When CrV3O6 [Ia-3] is calculated with r2SCAN, the highest magnetic moment on any atom is 2.42 μ_B, the J_s is 0.00 T and the energy of the lowest non-ferromagnetic order relative to the ferromagnetic state is -8 meV per magnetic atom.